1. potassium nitrate (KNO₃) (space group R3m): r2SCANh volume of the unit cell (hexagonal axes) 226.1 Å³, number of formula units Z 3
2. BaGeLi₂O₄ (space group I-42m): HSE unit cell volume (Z = 2) 207.5 Å³
3. rock-salt tantalum carbide (space group Fm-3m): PET-OMAD-S (machine-learned potential) volume of the conventional unit cell (8 atoms) 87.53 Å³, volume per atom 10.94 Å³
4. CrRh₃ (space group Pmmn): r²SCAN cell volume 108.3 Å³, number of atoms in the cell 8
5. KBe4As3 (space group P4/mmm): GGA-PBEsol conventional cell volume (8 atoms) 136.0 Å³, volume per atom 17.00 Å³
6. Nb₆Ta₂Ti (space group C2/m): PET-MAD-S 1.6 (machine-learned potential) unit cell volume 325.9 Å³, number of atoms in the cell 18
7. NiO₃Ra (space group P6₃/mmc): r2SCAN+U volume of the conventional unit cell 139.9 Å³, number of atoms in the cell 10
8. Ca2ZrTe4 (space group Cmmm): r2SCAN+rVV10 unit cell volume 477.7 Å³, number of formula units Z 2
9. Cr3Si-type Mo₃Sn: GGA-PBEsol volume of the conventional unit cell (Z = 2) 130.0 Å³
10. boron nitride (BN) (space group P-6m2): vdW-DF unit-cell volume (4 atoms) 37.98 Å³, volume per atom 9.496 Å³
11. Fe₂LaSi (space group R-3m): MACE-MPA-0 (machine-learned potential) conventional cell volume (hexagonal axes) 223.4 Å³, number of formula units Z 3, volume per atom 18.61 Å³
12. AlIn₄P₅ (space group I-4m2): GFN1-xTB (tight binding) unit-cell volume 507.6 Å³, number of atoms in the cell 20
13. AgBiS2 (space group P4mm): GGA-PBEsol unit cell volume (Z = 1) 88.36 Å³, volume per atom 22.09 Å³
14. Hf4Ti2CN5 (space group P-3m1): PET-OMAD-S (machine-learned potential) unit-cell volume (Z = 1) 130.2 Å³, volume per atom 10.85 Å³
15. MnNi₅ (space group Cmmm): GGA-PBEsol unit cell volume (Z = 2) 127.8 Å³, volume per atom 10.65 Å³
16. CsBrCl2 (space group P63/mmc): PET-MAD-S 1.6 (machine-learned potential) (remark: doubtful: it relaxed to a cell whose proportions differ from the given one's by over 8%) cell volume V (Z = 2) 402.7 Å³
17. ScAgHfS4 (space group Imma): PET-MAD-S 1.6 (machine-learned potential) volume of the unit cell (28 atoms) 611.7 Å³
18. Ba₂InSbSe₅ (space group Cmc2₁): LAK conventional cell volume (Z = 4) 1157 Å³
19. AgAl₄IrNi₂ (space group P4/mmm): PET-OMat-S (machine-learned potential) volume of the unit cell (Z = 1) 108.8 Å³
20. AlLa₅O₉ (space group R3): WC conventional cell volume (hexagonal axes) 701.9 Å³, number of atoms in the cell 45
21. Al₃BN₄ (space group Cmc2₁): DFT-LDA volume of the unit cell 287.4 Å³, number of formula units Z 4
22. Ga4Al2Sb5As (space group C222): GGA-PBEsol unit cell volume 531.2 Å³, number of formula units Z 2, volume per atom 22.13 Å³
23. B₄Co₄Sr (space group P4₂/n): r²SCAN unit cell volume 188.8 Å³, number of atoms in the cell 18, volume per atom 10.49 Å³
24. AgZn₃ (space group Cmmm): r²SCAN unit cell volume 119.0 Å³, number of atoms in the cell 8
25. Ge₄Ta₂TiZr₃ (space group Amm2): r²SCAN conventional cell volume 356.5 Å³, number of formula units Z 2
26. In3Al2AsSb4 (space group C2): GGA-PBEsol conventional cell volume (20 atoms) 617.6 Å³, volume per atom 30.88 Å³
27. LuMgPb (space group I4/mmm): r2SCAN+rVV10 cell volume (Z = 4) 298.0 Å³
28. GaZr₂ (space group P6₃/mmc): r2SCAN+rVV10 unit cell volume (Z = 2) 118.6 Å³
29. PdRh₂Zr (space group P4/mmm): PET-OMAD-S (machine-learned potential) cell volume V 60.24 Å³, number of formula units Z 1, volume per atom 15.06 Å³
30. Ti4GaC2As (space group P-6m2): optB88-vdW cell volume (8 atoms) 108.7 Å³, volume per atom 13.58 Å³
31. Cr₂W (space group I4/mmm): r²SCAN volume of the unit cell 77.52 Å³, number of atoms in the cell 6
32. Co₁₀FeNi (space group Pmm2): PET-OMat-S (machine-learned potential) cell volume V 129.5 Å³, number of formula units Z 1